Computed values

compound, space group, case, functional, remark, result
HgTl, "Pm-3m, cubic", "(110) surface plane, 10.6 Å thick film", optB86b-vdW, doubtful: it includes the strain energy of another functional's geometry, surface energy per unit area 0.40 J m⁻²
Li₂LaBiTe₄, "P2/m, monoclinic", -, PET-OMAD-S (machine-learned potential), -, volume per atom 29.2 Å^3/atom